Calculated properties

CaY2ZrO6 in R3, at 300 kelvin
functional: DFT-r2SCAN
wavenumber below which modes carry 50% of the heat in a polycrystal with 100 nm grains: 85 cm^-1
wavenumber below which modes carry 90% of the heat in a polycrystal with 100 nm grains: 209 cm^-1

Zr2Pt2GaSb in I-42d, at 600 kelvin
functional: DFT-r2SCAN
wavenumber below which modes carry 50% of the heat in a polycrystal with 100 nm grains: 71 cm^-1
wavenumber below which modes carry 90% of the heat in a polycrystal with 100 nm grains: 138 cm^-1

alpha-anhydrous magnesium sulfate, at 300 kelvin
functional: DFT-r2SCAN
wavenumber below which modes carry 50% of the heat in a polycrystal with 100 nm grains: 130 cm^-1
wavenumber below which modes carry 90% of the heat in a polycrystal with 100 nm grains: 241 cm^-1

YBiMg2O6 in R3, at 600 K
functional: DFT-r2SCAN
wavenumber below which modes carry 50% of the heat in a polycrystal with 100 nm grains: 76 cm^-1
wavenumber below which modes carry 90% of the heat in a polycrystal with 100 nm grains: 155 cm^-1

CuMg5O6 in C2/m, at 300 kelvin
functional: DFT-r2SCAN
wavenumber below which modes carry 50% of the heat in a polycrystal with 100 nm grains: 143 cm^-1
wavenumber below which modes carry 90% of the heat in a polycrystal with 100 nm grains: 395 cm^-1

Ba7Nb(BO3)6 in R-3, at 300 kelvin
functional: DFT-r2SCAN
wavenumber below which modes carry 50% of the heat in a polycrystal with 100 nm grains: 39 cm^-1
wavenumber below which modes carry 90% of the heat in a polycrystal with 100 nm grains: 186 cm^-1

pyrite-type GeN2 in Pa-3, at 600 kelvin
functional: DFT-r2SCAN
wavenumber below which modes carry 50% of the heat in a polycrystal with 100 nm grains: 181 cm^-1
wavenumber below which modes carry 90% of the heat in a polycrystal with 100 nm grains: 383 cm^-1

ordered AlSb0.5P0.5 in P-4m2, at 600 kelvin
functional: r2SCAN+rVV10
wavenumber below which modes carry 50% of the heat in a polycrystal with 100 nm grains: 78 cm^-1
wavenumber below which modes carry 90% of the heat in a polycrystal with 100 nm grains: 179 cm^-1

Ag2CuTaTe4 in P-42m, at 300 K
functional: r2SCAN+rVV10
wavenumber below which modes carry 50% of the heat in a polycrystal with 100 nm grains: 26 cm^-1
wavenumber below which modes carry 90% of the heat in a polycrystal with 100 nm grains: 52 cm^-1

YAgHfS4 in Imma, at 600 kelvin
functional: DFT-r2SCAN
wavenumber below which modes carry 50% of the heat in a polycrystal with 100 nm grains: 37 cm^-1
wavenumber below which modes carry 90% of the heat in a polycrystal with 100 nm grains: 164 cm^-1

BaY2GeN4 in Cmcm, at 300 kelvin
functional: DFT-r2SCAN
wavenumber below which modes carry 50% of the heat in a polycrystal with 100 nm grains: 102 cm^-1
wavenumber below which modes carry 90% of the heat in a polycrystal with 100 nm grains: 288 cm^-1

Y3O2F5 in Pnma, at 300 kelvin
functional: DFT-r2SCAN
wavenumber below which modes carry 50% of the heat in a polycrystal with 100 nm grains: 83 cm^-1
wavenumber below which modes carry 90% of the heat in a polycrystal with 100 nm grains: 201 cm^-1

Ba3Al10TiO20 in C2/m, at 300 K
functional: DFT-r2SCAN
wavenumber below which modes carry 50% of the heat in a polycrystal with 100 nm grains: 91 cm^-1
wavenumber below which modes carry 90% of the heat in a polycrystal with 100 nm grains: 387 cm^-1

Cd2GeP4 in Pnma, at 300 kelvin
functional: DFT-r2SCAN
wavenumber below which modes carry 50% of the heat in a polycrystal with 100 nm grains: 53 cm^-1
wavenumber below which modes carry 90% of the heat in a polycrystal with 100 nm grains: 151 cm^-1

NaMnSi2O6 in C2/c, at 300 K
functional: r2SCAN+U
wavenumber below which modes carry 50% of the heat in a polycrystal with 100 nm grains: 110 cm^-1
wavenumber below which modes carry 90% of the heat in a polycrystal with 100 nm grains: 336 cm^-1

CaCoP2O7 in P-1, at 300 kelvin
functional: r2SCAN+U
wavenumber below which modes carry 50% of the heat in a polycrystal with 100 nm grains: 95 cm^-1
wavenumber below which modes carry 90% of the heat in a polycrystal with 100 nm grains: 321 cm^-1

alpha-zinc metaphosphate, at 300 kelvin
functional: DFT-r2SCAN
wavenumber below which modes carry 50% of the heat in a polycrystal with 100 nm grains: 117 cm^-1
wavenumber below which modes carry 90% of the heat in a polycrystal with 100 nm grains: 517 cm^-1

SrCaZnP2 in Cmc21, at 300 K
functional: DFT-r2SCAN
wavenumber below which modes carry 50% of the heat in a polycrystal with 100 nm grains: 62 cm^-1
wavenumber below which modes carry 90% of the heat in a polycrystal with 100 nm grains: 177 cm^-1

RbFe2Se3 in Cmcm, at 300 K
functional: r2SCAN+rVV10
wavenumber below which modes carry 50% of the heat in a polycrystal with 100 nm grains: 49 cm^-1
wavenumber below which modes carry 90% of the heat in a polycrystal with 100 nm grains: 205 cm^-1

PrPO4 in P21/c, at 300 K
functional: DFT-r2SCAN
wavenumber below which modes carry 50% of the heat in a polycrystal with 100 nm grains: 70 cm^-1
wavenumber below which modes carry 90% of the heat in a polycrystal with 100 nm grains: 225 cm^-1

Ca2VO3 in P-3m1, at 300 kelvin
functional: r2SCAN+U
wavenumber below which modes carry 50% of the heat in a polycrystal with 100 nm grains: 187 cm^-1
wavenumber below which modes carry 90% of the heat in a polycrystal with 100 nm grains: 291 cm^-1

silicon(IV) oxide in I-43m, at 300 kelvin
functional: DFT-r2SCAN
wavenumber below which modes carry 50% of the heat in a polycrystal with 100 nm grains: 168 cm^-1
wavenumber below which modes carry 90% of the heat in a polycrystal with 100 nm grains: 504 cm^-1

Sr3AlO4F in I4/mcm, at 300 kelvin
functional: DFT-r2SCAN
wavenumber below which modes carry 50% of the heat in a polycrystal with 100 nm grains: 124 cm^-1
wavenumber below which modes carry 90% of the heat in a polycrystal with 100 nm grains: 406 cm^-1

Ba2ScAlS5 in Cmc21, at 600 K
functional: r2SCAN+rVV10
wavenumber below which modes carry 50% of the heat in a polycrystal with 100 nm grains: 53 cm^-1
wavenumber below which modes carry 90% of the heat in a polycrystal with 100 nm grains: 198 cm^-1

K2CdAu4S4 in Ibam, at 300 kelvin
functional: DFT-r2SCAN
wavenumber below which modes carry 50% of the heat in a polycrystal with 100 nm grains: 21 cm^-1
wavenumber below which modes carry 90% of the heat in a polycrystal with 100 nm grains: 83 cm^-1

BiIn2SbO8 in Cmmm, at 600 kelvin
functional: DFT-r2SCAN
wavenumber below which modes carry 50% of the heat in a polycrystal with 100 nm grains: 96 cm^-1
wavenumber below which modes carry 90% of the heat in a polycrystal with 100 nm grains: 246 cm^-1

Y3RuO7 in Amm2, at 300 kelvin
functional: DFT-r2SCAN
wavenumber below which modes carry 50% of the heat in a polycrystal with 100 nm grains: 79 cm^-1
wavenumber below which modes carry 90% of the heat in a polycrystal with 100 nm grains: 339 cm^-1

LiMnVF6 in P321, at 300 kelvin
functional: r2SCAN+U
wavenumber below which modes carry 50% of the heat in a polycrystal with 100 nm grains: 69 cm^-1
wavenumber below which modes carry 90% of the heat in a polycrystal with 100 nm grains: 186 cm^-1

CsPt(SO4)2 in P-1, at 300 kelvin
functional: DFT-r2SCAN
wavenumber below which modes carry 90% of the heat in a polycrystal with 100 nm grains: 384 cm^-1

NbV2O6 in P1, at 600 kelvin
functional: r2SCAN+U
wavenumber below which modes carry 50% of the heat in a polycrystal with 100 nm grains: 98 cm^-1
wavenumber below which modes carry 90% of the heat in a polycrystal with 100 nm grains: 339 cm^-1

calcite-type indium(III) borate in R-3c, at 300 kelvin
functional: DFT-r2SCAN
wavenumber below which modes carry 50% of the heat in a polycrystal with 100 nm grains: 111 cm^-1
wavenumber below which modes carry 90% of the heat in a polycrystal with 100 nm grains: 208 cm^-1

ScNbCo2Bi2 in Pmn21, at 300 kelvin
functional: DFT-r2SCAN
wavenumber below which modes carry 50% of the heat in a polycrystal with 100 nm grains: 71 cm^-1
wavenumber below which modes carry 90% of the heat in a polycrystal with 100 nm grains: 111 cm^-1